DFT-r2SCAN run on U3NaK4O12 (Im-3m, no. 229) finished: interband ε_2 at 0.5 eV = 5.8, interband ε_2 at 0.75 eV = 1.7, interband ε_2 at 1 eV = 0.87, interband ε_2 at 1.25 eV = 0.48, interband ε_2 at 1.5 eV = 0.27, interband ε_2 at 2 eV = 0.14
TASK run on Al3GaP2As2(11-20) surface (P3m1, no. 156), slab thickness = 9.8 Å finished: theoretical direct gap E_g,dir = 2.582 eV
r2SCAN+U run on UIn2TlI6 (R3, no. 146) finished: CBM effective mass = 1.40 mₑ
DFT-r2SCAN run on Tutton salt Rb2Mg(SO4)2·6H2O finished: heat of formation = -1.50 eV/atom
HSE06+D3(BJ) run on TiZrHfTe6 (P312, no. 149) finished: volume = 26.8 Å3/atom
DFT-PBEsol run on CdMg2S2Te (Cmc2_1, no. 36), under biaxial strain of +4.5% in the (001) plane finished: volume = 27.2 Å3/atom
r2SCAN+rVV10 run on R32 Ni3S2(10-11) on top of Pmna PdP2O6(210) finished: d_min (film–substrate) = 1.95 angstrom, interface dipole (ID) = -2.59 eV
r2SCAN+rVV10 run on Pm-3m Ti3AlN(111) on R-3c GaF3(0001), fit 2 finished: d_min (film–substrate) = 1.88 angstrom, interface dipole (ID) = -2.69 eV
DFT-r2SCAN run on Rb2PF8 (C2/m, no. 12) finished: valence-band separation E_v1 − E_v2 within the VBM spin channel = 0.23 eV, E_VBM − E_VBM(opposite spin) = 0.48 eV
DFT-r2SCAN run on Pt3Ge2(110) surface (Cmcm, no. 63) finished: energy of adsorption of CO (r²SCAN meta-GGA) = -1.02 eV
DFT-r2SCAN run on VNbO5 (Pnma, no. 62) finished: D_calc = 3.22 g/cm^3, energy above the lowest-energy combination of other phases = -26 meV atom⁻¹, cohesive energy = 6.33 eV/atom
DFT-r2SCAN run on argutite (GeO2) finished: electric field gradient V_zz at Ge = -3.36 ×10²¹ V/m², Ge-site field-gradient asymmetry parameter = 0.70, unsigned quadrupole coupling constant (QCC) of Ge = 15.9 MHz, highest-frequency Ge NQR line = 2.55 MHz, electric field gradient V_zz at O = -13.0 ×10²¹ V/m², O-site field-gradient asymmetry parameter = 0.09
r2SCAN with HSE06 band edges run on MoLa6O12 (R-3, no. 148), F at the O position (F_O), Wyck. 18f, x/a = 0.04, y/b = 0.18, z/c = 0.89 (remark: further charges may be stable) finished: donor level (+/0) above E_v = 2.66 eV, donor ionization energy (+/0) = 1.06 eV
DFT-r2SCAN run on AcCd2 (Imma) finished: energy above the lowest-energy combination of other phases = -44 meV atom⁻¹, N(E_F) = 0.94 per eV per atom
r2SCAN with HSE06 band edges run on Ta2MgO6 (Pbcn, no. 60), H at an interstitial site (H_i) finished: PL band width W(300 K) for hole capture by the 0 state = 0.70 eV
GFN1-xTB (tight binding) run on Al2Ga2PAs3 (P3m1, no. 156), ε_[0001] = +1%, uniaxial finished: volume = 22.8 Å3/atom